Calculated properties

## Fr2VSe2S (C2/m)
HSE results
computed band gap: 2.1 eV